Experiment gives Zr5Al3 (phase not stated) a melting point of 1668 K (incongruent). Within PET-MAD corrected by r2SCAN, by thermodynamic integration, Zr5Al3 (P63/mcm) is found to have an enthalpy of fusion from a DFT-corrected potential of 148.8 kJ/mol, a volume change on melting (DFT-corrected potential) of 0.5 % and a melting point of 1648 K.